Calculated properties

| crystal | symmetry | system | functional | remark | result |
|---|---|---|---|---|---|
| Li3PrAs2 | P-3m1 | - | r²SCAN | - | mean Li Bader volume 3.6 Å^3; mean Pr Bader volume 21.6 Å^3; mean As Bader volume 40.1 Å^3 |
| F-43m ZnSe(111)A on Pnma Ca2Si(001) | - | - | r²SCAN+rVV10 with HSE06 band edges | - | VBO (film − the substrate) -1.39 eV; CBO (film − the substrate) 0.279 eV |
| Pb(SH)Br | C2/m | - | r²SCAN+rVV10 | - | n(Pb 6s) per atom summed over filled states 2.0; occupied Pb 6s band center relative to the valence band maximum -6.50 eV; n(Pb 6p) per atom summed over filled states 1.5; n(H 1s) per atom summed over filled states 0.5; occupied H 1s band center relative to the valence band maximum -4.48 eV; n(S 3p) per atom summed over filled states 4.6 |
| Pb2(BO3)Br | P321 | - | r²SCAN | without LO-TO splitting | highest phonon wavenumber at q = 0 (without LO–TO splitting) 1216 cm⁻¹ |
| CuMg2V2O8 | P21/c | - | r²SCAN | - | mean phonon frequency ⟨ω⟩ for Cu atoms 201 cm⁻¹; mean phonon frequency ⟨ω⟩ for Mg atoms 310 cm⁻¹; mean phonon frequency ⟨ω⟩ for V atoms 412 cm⁻¹; mean phonon frequency ⟨ω⟩ for O atoms 453 cm⁻¹ |
| Ba4Pa3VO12 | Im-3m | - | r²SCAN | - | density of states at the Fermi level 0.65 per eV per atom |
| CaMgAu2Sb2 | Pm | - | r²SCAN | - | enthalpy of formation -0.7 eV per atom |
| Ba2ZnSn | P21/m | - | r²SCAN | - | elastic modulus c44 23.2 GPa; elastic modulus c55 11.0 GPa; elastic modulus c66 16.6 GPa; elastic modulus c15 -0.7 GPa; elastic modulus c25 -1.5 GPa; elastic modulus c35 0.1 GPa |
| Y4Te2SeS4 | C2/m | - | r²SCAN+SOC | - | undoped Seebeck coefficient along the best-conducting direction at 900 K -993 μV K⁻¹; 900 K undoped thermopower along the axis of second-highest σ 563 μV K⁻¹; intrinsic Seebeck coefficient along the least conductive principal axis at 900 K 286 μV K⁻¹ |
| YNiZn | Pnma | - | r²SCAN | metallic, and in good metals electrons carry most of the heat | B/G ratio 3.03; longitudinal sound velocity vL 4.51 km s⁻¹; transverse sound velocity 2.16 km s⁻¹; Debye velocity 2.43 km s⁻¹; Debye temperature (ΘD) 278 K; minimum lattice thermal conductivity κ_min 0.73 W/m·K |
| Ni2UO2(PO4)2 | C2/m | - | r²SCAN+U | - | principal component of the electric field gradient at the nickel site 5.69 ×10²¹ V/m²; EFG asymmetry (Ni) 0.28; Ni NQCC (absolute value) 22.3 MHz; highest ν_NQR(Ni) 11.3 MHz; principal component of the electric field gradient at the phosphorus site -0.93 ×10²¹ V/m²; EFG asymmetry (P) 0.36 |
| L10 MnGa | - | - | r²SCAN | - | root-mean-square displacement of Mn along one axis at 298 K 0.079 angstrom; root-mean-square displacement of Ga along one axis at 298 K 0.077 angstrom |
| cobalt-hafnium-molybdenum-boron metallic glass (73 at.% Co, 13 at.% Hf, 8 at.% Mo and 6 at.% B) | - | - | r²SCAN | a learned potential made the glass | mass density ρm 10.140 g/cm³; energy of formation from the elements 0.021 eV per atom |
| CsDyCdSe3 | Cmcm | - | vdW-DF3-opt2 | - | enthalpy of formation -1.4 eV per atom |
| IrVO5 | Pnma | - | r²SCAN+U | - | atomic volume 15 A^3/atom |
| CuAuGa2O4 | P-6m2 | (10-10) surface, ending in AuO2 over 2 Ga, from the bulk band edges | HSE | - | surface ionization potential (IP) 5.6 eV |